Computed values

orthorhombic SmCrO3
functional: r²SCAN+rVV10
unit cell volume (20 atoms): 223.4 Å³

GeAlSbSe (P3m1)
functional: r²SCAN+D3(BJ)
conventional cell volume: 110.2 Å³
number of atoms in the cell: 4

Zn4SeS2Te (I-4)
functional: HSE06
cell volume V: 364.5 Å³
number of formula units Z: 2
volume per atom: 22.78 Å³

Zr2PtNiGe2 (P-4m2)
functional: BLYP
unit-cell volume: 116.2 Å³
number of atoms in the cell: 6